Simulation summary

With HSE12s, we obtain for Y₃Au₄Ga₂ intermetallic (C2/m) a theoretical band gap of 0.0 eV.